DFT-r2SCAN gives SrHOBr in P6$_3$mc, hexagonal a lowest optical-branch frequency at the BZ center (negative for an imaginary mode) of 38.44 cm^-1, a mean clamped-ion dielectric constant of 2.860, a n$_{avg}$ (long-wavelength limit, mean over directions) of 1.691 and an extraordinary minus ordinary refractive index of -0.005. DFT-PBEsol gives In$_6$Ir in P4/mmm, tetragonal (pressure: 1 GPa) a lowest optical-branch frequency at the BZ center (negative for an imaginary mode) of 35.64 cm^-1. HISS gives CoAl2 in Fm-3m a lowest optical-branch frequency at the BZ center (negative for an imaginary mode) of 273.0 cm^-1. DFT-PBEsol gives RbNaSn₂Cl₆ in R3, No. 146 a lowest optical-branch frequency at the BZ center (negative for an imaginary mode) of 47.15 cm^-1, a mean clamped-ion dielectric constant of 3.869, a n$_{avg}$ (long-wavelength limit, mean over directions) of 1.967 and an extraordinary minus ordinary refractive index of -0.016. DFT-r2SCAN predicts that SnPbGe3Si3 in Pm (+2% biaxial strain in the (001) plane) has a lowest optical-branch frequency at the BZ center (negative for an imaginary mode) of 45.46 cm^-1. DFT-r2SCAN gives NbYSe$_4$ in C2/c, monoclinic (+2% (010) biaxial strain) a lowest optical-branch frequency at the BZ center (negative for an imaginary mode) of 59.59 cm^-1. MACE-MPA-0 (machine-learned potential) gives TiNbWRu in Pmmm a lowest optical-branch frequency at the BZ center (negative for an imaginary mode) of 139.3 cm^-1. PET-OMat-S (machine-learned potential) predicts that CuNiTe in F$\bar{4}$3m, cubic has a lowest optical-branch frequency at the BZ center (negative for an imaginary mode) of 117.0 cm^-1. SevenNet-l3i5 (machine-learned potential) predicts that CoWZrSi$_2$ in I$\bar{4}$m2, tetragonal (ε$_{biax}$ = +3% in the (110) plane, all other strains zero) has a lowest optical-branch frequency at the BZ center (negative for an imaginary mode) of -57.14 cm^-1. PET-OMat-S (machine-learned potential) gives PdCoMn$_4$Nb$_6$ in I4/mmm, tetragonal a lowest optical-branch frequency at the BZ center (negative for an imaginary mode) of 68.15 cm^-1. DFT-PBEsol gives InGe$_2$Sb in I$\bar{4}$2d, tetragonal a lowest optical-branch frequency at the BZ center (negative for an imaginary mode) of 42.48 cm^-1. SevenNet-l3i5 (machine-learned potential) gives BaSi$_2$ in P4$_3$32, cubic ([001] axis strained uniaxially by +1.5%) a lowest optical-branch frequency at the BZ center (negative for an imaginary mode) of 51.38 cm^-1. DFT-PBEsol predicts that Zn$_2$Hg$_2$CdSe$_5$ in I$\bar{4}$m2, tetragonal (+1% (001) biaxial strain) has a lowest optical-branch frequency at the BZ center (negative for an imaginary mode) of 23.15 cm^-1. BEEF-vdW predicts that Y3Ru2In in P4/mmm has a lowest optical-branch frequency at the BZ center (negative for an imaginary mode) of 65.59 cm^-1. DFT-r2SCAN predicts that ZnHgTe2 in P3m1 has a lowest optical-branch frequency at the BZ center (negative for an imaginary mode) of 17.10 cm^-1. PBEsol+D3(BJ)-ATM+SOC gives AlInP$_2$ in P$\bar{4}$m2, tetragonal a lowest optical-branch frequency at the BZ center (negative for an imaginary mode) of 57.71 cm^-1.